Compound  Symmetry  Theory  Result
tetragonal CaHfIr2  P4/mmm  r2SCAN  cell volume 73.92 Å³; number of atoms in the cell 4
hexagonal Ti  P6/mmm  HSE06  cell volume (3 atoms) 50.76 Å³
rhombohedral ScHf2Zr4  R-3m  PET-OMAD-S (machine-learned potential)  cell volume (hexagonal axes, 21 atoms) 469.3 Å³
monoclinic Na3TaO4  C2/m  r2SCAN  cell volume (32 atoms) 458.9 Å³
tetragonal InSc3Ag2  P4/mmm  HISS  cell volume (Z = 1) 125.8 Å³; volume per atom 20.97 Å³
monoclinic CdTi4(AsO4)6  P2_1/c  r2SCAN  cell volume 1004 Å³; number of atoms in the cell 70; volume per atom 14.34 Å³
tetragonal CaGa2Si2  I4/mmm  MACE-MPA-0 (machine-learned potential)  cell volume 201.8 Å³; number of atoms in the cell 10; volume per atom 20.18 Å³
monoclinic SnSi4  C2/m  PET-OMAD-S (machine-learned potential)  cell volume 449.5 Å³; number of formula units Z 4; volume per atom 22.48 Å³
Pt2AlIn2  Cm  PBEsol  cell volume (10 atoms) 186.7 Å³
orthorhombic Bi12MnGa11O48  Cmmm  HSE06  cell volume 1679 Å³; number of formula units Z 2
rhombohedral Na6AmO6  R-3  r2SCAN  cell volume (hexagonal axes, Z = 3) 536.6 Å³
W2Ru2Cu3Ni  Fmmm  PET-OMat-S (machine-learned potential)  cell volume 426.0 Å³; number of formula units Z 4
trigonal MgHfN2  P3m1  r2SCAN+rVV10  cell volume 49.39 Å³; number of formula units Z 1
MgZnBr4  P2/m  r2SCAN  cell volume 163.2 Å³; number of atoms in the cell 6
rhombohedral BiSbSeTe2  R3m  PET-OMat-S+D3(BJ) (machine-learned potential)  cell volume (hexagonal axes) 459.1 Å³; number of formula units Z 3
LaMgAsO  P4/nmm  SevenNet-0 (machine-learned potential)  cell volume (8 atoms) 160.7 Å³
monoclinic Cs4Fe2Mo2O11  P2_1/m  r2SCAN  cell volume (Z = 2) 907.1 Å³
Cs2BiOF5  I4mm  r2SCAN  cell volume 406.5 Å³; number of formula units Z 2; volume per atom 22.59 Å³
tetragonal HfTiN2S  I4mm  PET-OMAD-S (machine-learned potential)  cell volume (Z = 2) 179.7 Å³
triclinic (S4)(PF6)2  P-1  r2SCAN+D4  cell volume 251.5 Å³; number of atoms in the cell 18
orthorhombic Sn2GeSiO8  Imm2  PET-MAD-S 1.6 (machine-learned potential)  cell volume 248.0 Å³; number of formula units Z 2
rhombohedral Cd15ZnSe16S16  R3  r2SCAN  cell volume (hexagonal axes) 3285 Å³; number of formula units Z 3; volume per atom 22.81 Å³
orthorhombic BeHg2Se3  Cmc2_1  HSE06  cell volume 586.5 Å³; number of atoms in the cell 24
tetragonal Pt5InGe  P4/mmm  PBEsol  cell volume 112.8 Å³; number of formula units Z 1